{"formula": "amorphous Hf53La26Al14Lu7 oxide", "xc": "r²SCAN+rVV10", "remark": "a learned potential made the glass", "mass per unit volume [g/cc]": 7.779, "Young modulus [GPa]": 118.596, "average cation coordination number": 6.204, "avg. bond length [Å]": 2.205, "ΔE_form [eV/atom]": -3.693}
{"formula": "EuAu5", "sg": "P6/mmm", "xc": "DFT (r2SCAN)", "mean imaginary dielectric constant ε₂ due to interband transitions at wavelengths of 800 to 2500 nm": 27}
{"formula": "monoclinic Sc2Mo4Co3C3", "sg": "No. 15", "xc": "DFT (r2SCAN)", "net spin moment [μB/atom]": 0.16}
{"formula": "monoclinic C8H14N2O7S2", "sg": "No. 13", "xc": "r²SCAN+rVV10", "energy above the ground-state hull [meV per atom]": 315, "cohesive energy per atom [eV/atom]": 4.34, "crystal density [g/cc]": 1.59}
{"formula": "CuPt-type InGaAs2", "case": "T = 600 K", "xc": "r²SCAN+rVV10", "wavenumber below which vibrational modes carry 50% of the heat current [1/cm]": 45, "wavenumber below which vibrational modes carry 90% of the heat current [1/cm]": 105}
{"formula": "trigonal YBiWO6", "sg": "No. 163", "xc": "DFT (r2SCAN)", "theoretical minimum direct energy gap [eV]": 2.56, "theoretical electronic band gap Eg with SOC included [eV]": 1.67, "measured": "YBiWO6 (phase not stated): band gap 2.71 eV"}
{"formula": "rhombohedral BaSrNiGa", "sg": "No. 160", "xc": "r²SCAN+rVV10", "ρλ product along the least favorable axis [×10⁻¹⁶ Ω m²]": 45.4}
{"formula": "tetragonal LaFeNiSi2", "sg": "No. 119", "xc": "MACE-MPA-0 (machine-learned potential)", "mean atomic volume [Å3/atom]": 16.3}
{"formula": "Si3Ge(112) [diamond structure (110)] with a GaSb(110) overlayer", "xc": "r²SCAN+rVV10 with HSE06 band edges", "Ev(GaSb) - Ev(Si3Ge) [eV]": 0.10, "Ec(GaSb) - Ec(Si3Ge) [eV]": -0.11}
{"formula": "triclinic BaMoF6", "sg": "No. 2", "xc": "r²SCAN+U", "phonon free energy at 50 K [meV per atom]": 48, "phonon free energy at 100 K [meV per atom]": 44, "phonon free energy at 200 K [meV per atom]": 29, "phonon free energy at 298 K [meV per atom]": 5, "phonon free energy at 600 K [meV per atom]": -109, "phonon free energy at 1000 K [meV per atom]": -318}
{"formula": "monoclinic Nb2Pd4Pt", "sg": "No. 12", "xc": "DFT (r2SCAN)", "perceptual lightness L*": 79, "CIELAB red-green coordinate a*": 1, "yellowness (b*)": -3, "C* (CIELAB color)": 4}
{"formula": "BiPtSe", "sg": "P213", "xc": "DFT (r2SCAN)", "√⟨u²⟩ per Cartesian component for Bi at 0 K [Å]": 0.032, "√⟨u²⟩ per Cartesian component for Pt at 0 K [Å]": 0.033, "√⟨u²⟩ per Cartesian component for Se at 0 K [Å]": 0.041}